First-principles data

r²SCAN+rVV10 gives hexagonal HgVSe2 in P63/mmc, no. 194 a distance to the convex hull of 80 meV atom⁻¹, an E_coh of 3.39 eV/atom, an electronic DOS g(E_F) of 0.24 per eV per atom, a bare linear specific-heat coefficient γ_b of 2.24 mJ/(mol K²), a density of 7.60 g/cm^3 and a ΔE_f with SOC of -0.604 eV/atom.
PBEsol+DMFT gives tetragonal Co2PtNiAl2 (110) in P4mm, no. 99 (3.9 Å thick film) an electronic heat capacity coefficient of 78.24 mJ/(mol K²).
r2SCAN predicts that orthorhombic NbSi in Cmcm, no. 63 has a lowest zone-centre optic mode frequency (negative when imaginary) of 186.6 cm^-1, a linear CTE α_avg (300 K) of 7.539 ×10⁻⁶ K⁻¹, a heat-capacity-weighted average of the mode Grüneisen parameters at 300 K of 1.865, a C_p at 300 K of 44.18 J/(mol K) and a standard entropy at 298.15 K of 48.18 J/(mol K).
Experiment gives unstrained NbS2 (phase not stated) a Sommerfeld coefficient of 10.71 mJ/(mol K²). PBEsol+DMFT predicts that 1T-NbS2 (ε_[0001] = -0.5%, uniaxial) has an electronic heat capacity coefficient of 5.172 mJ/(mol K²).
r2SCAN predicts that hexagonal IrIn6Ge2 in P-62m, no. 189 has a distance to the convex hull of 95 meV atom⁻¹, an E_coh of 3.29 eV/atom, an electronic DOS g(E_F) of 0.29 per eV per atom, a bare linear specific-heat coefficient γ_b of 6.21 mJ/(mol K²), a density of 8.57 g/cm^3 and a ΔE_f with SOC of -0.030 eV/atom.
PBEsol+DMFT predicts that cubic TaRhCoCu in F-43m, no. 216 has an electronic heat capacity coefficient of 3.536 mJ/(mol K²).
r2SCAN predicts that CaNi2Ga2 in P4/nmm has a distance to the convex hull of 50 meV atom⁻¹, an E_coh of 3.86 eV/atom, an electronic DOS g(E_F) of 0.60 per eV per atom, a bare linear specific-heat coefficient γ_b of 7.05 mJ/(mol K²) and a density of 6.01 g/cm^3.
r2SCAN gives orthorhombic Rh2SnP in Pmmn, no. 59 a distance to the convex hull of 29 meV atom⁻¹, an E_coh of 5.05 eV/atom, an electronic DOS g(E_F) of 0.43 per eV per atom, a bare linear specific-heat coefficient γ_b of 4.04 mJ/(mol K²), a density of 9.00 g/cm^3 and a ΔE_f with SOC of -0.665 eV/atom.